DFT results

r²SCAN gives ZrFe4Ni intermetallic in F-43m, #216 a density of states at the Fermi energy of 1.02 per eV per atom.